DFT results

## MgGa₂P₂ (P6₃/mmc, No. 194)
DFT-r2SCAN results
energy above the ground-state hull: 73 meV atom⁻¹
E_coh per atom: 3.31 eV atom⁻¹
D(EF): 0.05 per eV per atom
unrenormalized Sommerfeld coefficient γ0: 0.60 mJ/(mol K²)
density ρ: 3.90 g/cm³